Simulation summary

r2SCAN run on As₃Ca₂Ni₄Rh in P4̄m2, No. 115 finished: As 4p electron count per atom (filled states) = 4.1, occupied As 4p band centre relative to EF = -4.27 eV
r2SCAN+rVV10 run on CoLa₃Sb in Pm3̄m, No. 221 finished: wavelength of the dip in reflectivity = 630 nm, dip reflectance = 38 %
r2SCAN+rVV10 with HSE06 band edges run on CaF₆Sn₂ in P1̄, No. 2, La_Ca defect finished: ZPL position for hole capture by a center of charge 0 = 3.26 eV, lattice relaxation energy for hole capture by the 0 charge state = 1.26 eV, average phonon energy for hole capture in charge state 0 = 33 meV, Huang–Rhys factor (lower bound) for hole capture in the 0 charge state = 37.8, classical barrier height Eb for nonradiative h⁺ capture at q = 0 = 0.80 eV, emission peak energy for radiative hole capture in charge state 0 = 2.00 eV
r2SCAN+U run on H₂InO₆Pu in P1̄, No. 2 finished: atomic volume = 12 Å³ per atom
r2SCAN run on Ti4Au3Al2 in C2/m finished: avg. Bader charge (Ti) = 1.04 e, avg. Bader charge (Au) = -1.97 e, avg. Bader charge (Al) = 0.86 e
r2SCAN + SOC run on vysotskite (PdS) (remark: The undoped crystal's own electrons and holes change the coefficient by 10 μV/K or more up to 10¹⁹ per cm³ at 300 K, up to 10²⁰ at 600 K and up to 10²¹ at 900 K, and the second set's often at heavier doping and lower temperature too. Those values, of which some even have their sign reversed, hang on the gap, and on giving electrons and holes the same relaxation time. r2SCAN usually makes a gap too narrow. HSE06 gives these bands a gap of 0.87 eV) finished: undoped electrical conductivity over relaxation time along the a axis at 300 K = 0.10 ×10¹⁸ per Ω m s, undoped electrical conductivity over relaxation time along the a axis at 600 K = 1.5 ×10¹⁸ per Ω m s, undoped electrical conductivity over relaxation time along the a axis at 900 K = 4.4 ×10¹⁸ per Ω m s, σcc/τ at zero doping and T = 300 K = 0.13 ×10¹⁸ per Ω m s, σcc/τ at zero doping and T = 600 K = 1.6 ×10¹⁸ per Ω m s, σcc/τ at zero doping and T = 900 K = 4.2 ×10¹⁸ per Ω m s
r2SCAN + SOC run on ordered Rb₀.₅K₁.₅CdPb in Pm, No. 6 finished: electronic band gap at the r2SCAN+SOC level = 0.26 eV
HISS run on SrPdIn in C2/m finished: theoretical bandgap energy = 0.0 eV
PBEsol+D3(BJ) run on GaAl2AsSb2 in Cm, neutral Ga-on-As antisite, 36-atom cell, from the pure elements (remark: doubtful: it includes the strain energy of another functional's geometry) finished: formation enthalpy = 2.3 eV
r2SCAN run on F₅LaSn in C2/c, No. 15 finished: electron effective mass along [001] = 0.93 m_e, effective mass of electrons along the crystallographic b axis = 1.4 m_e
r2SCAN run on Ge₁₁P₃Si₁₈ in P1, No. 1 finished: single-crystal elastic constant C44 = 46.2 GPa, single-crystal elastic constant C55 = 43.5 GPa, single-crystal elastic constant C66 = 41.8 GPa, single-crystal elastic constant C14 = -6.7 GPa, single-crystal elastic constant C15 = 15.4 GPa, single-crystal elastic constant C16 = -5.7 GPa
r2SCAN+rVV10 run on fcc Cu(111) on a body-centered cubic W(111) substrate finished: ideal work of separation = 3.67 J m-2, smallest cross-interface atomic separation = 2.39 angstrom, ΔΦ (Cu relative to W) = 0.585 eV
r2SCAN+U run on FeIrNiO₆ in P3̄1c, No. 163 finished: magnetic moment per atom = 0.5 μB/atom
r2SCAN+rVV10 run on Sc2Te3 in Immm, at 600 K finished: phonon thermal conductivity in the a direction inside one 100 nm grain = 2.2 W m-1 K-1, b-axis lattice thermal conductivity of a single 100 nm grain = 2.4 W m-1 K-1, single-grain lattice thermal conductivity κl (c axis, 100 nm grain) = 0.96 W m-1 K-1
r2SCAN run on AgY₃Zn₈ in R3m, No. 160 finished: rigidity modulus = 32.1 GPa, elastic modulus = 84.8 GPa, negative ratio of transverse to axial strain = 0.32, density = 6.91 g/cm3, bulk modulus of elasticity = 79.1 GPa, elastic anisotropy (universal index) = 0.51
r2SCAN run on C₂GeSbV₄ in P6̄m2, No. 187 finished: Im ε_inter at ħω = 3 eV = 13, Im ε_inter at ħω = 5 eV = 16
r2SCAN run on BiCa₂InO₆ in P2₁/c, No. 14 finished: one-dimensional r.m.s. amplitude of vibration of calcium atoms at 0 K = 0.049 angstrom, one-dimensional r.m.s. amplitude of vibration of bismuth atoms at 0 K = 0.026 angstrom, one-dimensional r.m.s. amplitude of vibration of indium atoms at 0 K = 0.032 angstrom, one-dimensional r.m.s. amplitude of vibration of oxygen atoms at 0 K = 0.060 angstrom
HSE06 run on As₂F₁₂Ni in P1̄, No. 2 finished: maximum absolute local magnetic moment on Ni (atomic-sphere integration) = 1.78 μB
r2SCAN + SOC run on AsCu₃O₄ in P4̄3m, No. 215, conduction electrons (remark: The undoped crystal's own electrons and holes change the coefficient by 10 μV/K or more up to 10²¹ per cm³ at 300 K, up to 10²¹ at 600 K and up to 10²¹ at 900 K, and the second set's often at heavier doping and lower temperature too. Those values, of which some even have their sign reversed, hang on the overlap, and on giving electrons and holes the same relaxation time. r2SCAN can close a real gap. HSE06 gives these bands a gap of 0.36 eV) finished: Seebeck coefficient S at T = 900 K and doping concentration 1e+18 cm⁻³ = -24 μV/K, Seebeck coefficient S at T = 900 K and doping concentration 1e+19 cm⁻³ = -24 μV/K, Seebeck coefficient S at T = 900 K and doping concentration 1e+20 cm⁻³ = -25 μV/K, Seebeck coefficient S at T = 900 K and doping concentration 1e+21 cm⁻³ = -32 μV/K
r2SCAN + SOC run on As₄HfNi₄Ti₂ in Pm, No. 6 (remark: The undoped crystal's own electrons and holes change the coefficient by 10 μV/K or more up to 10²⁰ per cm³ at 300 K, up to 10²¹ at 600 K and up to 10²¹ at 900 K, and the second set's often at heavier doping and lower temperature too. Those values, of which some even have their sign reversed, hang on the overlap, and on giving electrons and holes the same relaxation time. r2SCAN can close a real gap. HSE06 gives these bands no gap) finished: carrier concentration n = p in the undoped material at 300 K = 3.3e+20 cm⁻³, carrier concentration n = p in the undoped material at 600 K = 5.8e+20 cm⁻³, carrier concentration n = p in the undoped material at 900 K = 9.2e+20 cm⁻³
r2SCAN+rVV10 and r2SCAN run on CaSO₄·2H₂O in C2/c, No. 15 finished: electron polaron coupling constant α = 3.07, polaronic binding energy of a conduction electron = 189 meV, conduction-band polaron mass = 1.0 m_e, average LO phonon energy = 59 meV
r2SCAN run on Au₄Sn₂Y in R3̄m, No. 166 finished: Y 4d partial density of states at the Fermi level per eV per Y atom = 0.81, Au 5d partial density of states at the Fermi level per eV per Au atom = 0.11, Sn 5s partial density of states at the Fermi level per eV per Sn atom = 0.054, Sn 5p partial density of states at the Fermi level per eV per Sn atom = 0.58
r2SCAN run on Zr4MoC5 in R-3m finished: avg. Bader charge (Zr) = 2.00 e, avg. Bader charge (Mo) = 1.46 e, avg. Bader charge (C) = -1.89 e
r2SCAN+U run on Sr6MgW4O18 in P1 finished: W 5d electron count per atom (filled states) = 3.2, normalized first moment of the occupied W 5d projected density of states about the VBM = -5.89 eV, O 2p electron count per atom (filled states) = 5.0, normalized first moment of the occupied O 2p projected density of states about the VBM = -4.32 eV